r2SCAN+rVV10 with HSE06 band edges predicts that CuAu(101)/BAs(110) has an electron barrier of 1.54 eV.
DFT (r2SCAN) gives Dy2(SO3)2(SO4)·2H2O (space group C2/c) an elastic constant (C11) of 128 GPa, an elastic constant (C12) of 35.9 GPa, an elastic constant (C13) of 28.2 GPa, an elastic constant (C22) of 143 GPa, an elastic constant (C23) of 33.4 GPa and an elastic constant (C33) of 135 GPa.
DFT (r2SCAN) predicts that Pt15MoMg4 (space group P4/mmm) has a states at the Fermi level per eV per atom of its element (Mo 4d) of 1.06 and a states at the Fermi level per eV per atom of its element (Pt 5d) of 0.78.
r2SCAN+rVV10 predicts that BiSbTe3 (space group P2/m) has an elastic constant (C11) of 72.5 GPa, an elastic constant (C12) of 19.3 GPa, an elastic constant (C13) of 17.8 GPa, an elastic constant (C22) of 73.0 GPa, an elastic constant (C23) of 18.4 GPa and an elastic constant (C33) of 31.9 GPa.
DFT (r2SCAN) gives MgInSn2 (space group P4/mmm) an elastic constant (C11) of 60.9 GPa, an elastic constant (C12) of 36.9 GPa, an elastic constant (C13) of 41.9 GPa, an elastic constant (C33) of 49.4 GPa, an elastic constant (C44) of 12.9 GPa and an elastic constant (C66) of 5.3 GPa.
DFT (r2SCAN) gives NiCoCr4B4 (space group Pmmm) (periodic 1/1 multilayer) an energy of formation of -0.25 eV per atom.
DFT (r2SCAN) predicts that M-type GdTaO4 (space group C2/c) has a sizes of spin moments (with spin-orbit coupling, Gd) of 6.84 μB.
HSE06 + spin-orbit coupling predicts that conduction electrons in Al2CaAs2O7 (space group R32) has a highest power factor over relaxation time (300 K) of 15 ×10¹⁰ W/(m K² s), a highest power factor over relaxation time (600 K) of 28 ×10¹⁰ W/(m K² s) and a highest power factor over relaxation time (900 K) of 36 ×10¹⁰ W/(m K² s).
DFT (r2SCAN) predicts that AuHf2C (space group P63/mmc) has a bulk modulus of 169 GPa.
DFT (r2SCAN) predicts that MoTi2C2Si (space group P3m1) has a density of states within about 0.4 eV of the Fermi level of 0.395 states/eV per atom.
HSE06 + spin-orbit coupling gives p-type conduction in CdCu2GeTe3Se (space group Cm) a Seebeck coefficient at 300 K (doping 1e+18 per cm³) of 398 μV/K, a Seebeck coefficient at 300 K (doping 1e+19 per cm³) of 214 μV/K, a Seebeck coefficient at 300 K (doping 1e+20 per cm³) of 89 μV/K and a Seebeck coefficient at 300 K (doping 1e+21 per cm³) of 31 μV/K.
hybrid DFT (HSE06) gives a nearest-neighbor P_{N}–F_{N} pair in α-gallium nitride (remark: shallow levels aren't counted) a highest stable charge of 2 e and a lowest stable charge of 0 e.
DFT (r2SCAN) predicts that AuCa2O2Cl (space group R-3m) has a hole mass (in the ab plane) of 8.1 m_e.
hybrid DFT (HSE06) predicts that Si_{B} in BiScB2O6 (space group R-3) has a transition level above valence band (+1/-1) of 3.31 eV and a transition level below conduction band (+1/-1) of 1.82 eV.
r2SCAN+rVV10 with HSE06 band edges predicts that a Sb2Te(0001)/t-ZrO2(101) Schottky contact (remark: this method failed a lab check: a barrier's change between two metals on one substrate) has an electron barrier of 1.59 eV and a hole barrier of 4.10 eV.
DFT (r2SCAN) predicts that Rh5MgSc2Si2 (space group P4/mbm) has an absorption of a small sphere in water (400 to 700 nm) of 18 μm²/μm³ and an absorption of a small sphere in water (700 to 1350 nm) of 4.3 μm²/μm³.
DFT (r2SCAN) gives Ag5Mg12Sr2 (space group R-3m) a states at the Fermi level per eV per atom of its element (Sr 4d) of 1.03 and a states at the Fermi level per eV per atom of its element (Ag 4d) of 0.026.
r2SCAN+rVV10 gives P63/mmc WS2(0001) on P42/nmc ZrO2(101) a work of separation of 0.352 J/m², a shortest distance across of 2.93 Å and an interface dipole of 0.0122 eV.
DFT (r2SCAN) gives BeZnSi2N4 (space group I-4) (remark: without LO-TO splitting) a top optical phonon of 895 cm⁻¹.
r2SCAN with HSE06 band edges predicts that vanadium on the Cd site in BeCd4S5 (space group I-4) (in the growth limit that most favours this defect) has a formation energy with Fermi level in mid gap of 0.61 eV.
DFT (r2SCAN) predicts that bismuth titanate (space group Pc) (remark: signs depend on the cell's orientation) has a piezoelectric strain coefficient (d31) of 4.8 pC/N, a piezoelectric strain coefficient (d32) of -17.5 pC/N, a piezoelectric strain coefficient (d33) of -33.2 pC/N and a piezoelectric strain coefficient (d35) of 4.6 pC/N.
DFT (r2SCAN) predicts that V5Se4S4 (space group C2/m) has an other spins edge below the valence band top of 0.24 eV and an other spins edge above the conduction band bottom of 0.19 eV.
DFT (r2SCAN) predicts that amorphous Si63Ca25B12 oxynitride with 59% N (remark: a learned potential made the glass) has a static dielectric constant of 9.054.
hybrid DFT (HSE06) predicts that the (110) surface of VNbO4 (space group C2/c) (8.8 Å film) has a surface energy of 1.12 J/m².
r2SCAN+U predicts that FeMg2BiO6 (space group R3) (T/K = 300) has a lattice thermal conductivity (a) of 8.6 W/(m K), a lattice thermal conductivity (b) of 8.6 W/(m K) and a lattice thermal conductivity (c) of 9.3 W/(m K).
hybrid DFT (HSE06) predicts that PtAsBr (space group P42/mmc) has a computed band gap of 0.00 eV.
r2SCAN+U gives Mo2AcSrO8 (space group I-4m2) a volume of 17.1 Å³ per atom.
DFT (r2SCAN) predicts that Bi2InO5 (space group Pnma) has a states at the Fermi level per eV per atom of its element (Bi 6s) of 0.17, a states at the Fermi level per eV per atom of its element (Bi 6p) of 0.015, a states at the Fermi level per eV per atom of its element (In 5s) of 0.002, a states at the Fermi level per eV per atom of its element (In 5p) of 0.022 and a states at the Fermi level per eV per atom of its element (O 2p) of 0.19.
r2SCAN+rVV10 gives Si36.1Al4.5O20.8N38.7 glass (remark: a learned potential made the glass) a mean Born charge (Al) of 2.85 e, a mean Born charge (N) of -2.31 e, a mean Born charge (O) of -1.97 e and a mean Born charge (Si) of 3.27 e.
DFT (r2SCAN) predicts that AuPd14Zr (space group P4/mmm) has a permittivity at 633 nm (ε1) of -12 and a permittivity at 633 nm (ε2) of 20.
hybrid DFT (HSE06) predicts that Mg5HgSe4Te2 (space group P3m1) has a volume of 29.2 Å³ per atom.
hybrid DFT (HSE06) predicts that monoclinic sodium yttrium chloride has a computed least direct gap of 6.66 eV and a computed band gap with spin-orbit coupling of 6.64 eV.